DFT results

* BaRuSb2 [Cmcm], 121Sb Mössbauer effect: r2SCAN+rVV10 mean isomer shift against InSb 0.41 mm/s